First-principles data

Compound & Space group & System & Method & (1+/0) CTL above the VBM [eV] & (1+/0) CTL below the CBM [eV] \\
\hline
ZnGeAsP & Cc & Al substituting for Zn (Al$_\text{Zn}$) & r2SCAN with HSE06 band edges & 1.59 & 0.02 \\